* Ca5LaAu6 (Cmmm): r2SCAN heat of formation -0.83 eV/atom
* Rb2AuCl (Cmcm): r2SCAN+rVV10 shifted to the HSE06 gap calculated onset energy in excess of the band gap Eg 0.98 eV, direct absorption coefficient at 589 nm 11 per μm, ideal solar cell efficiency for a 0.5 μm thick absorber with direct absorption only 8.7 %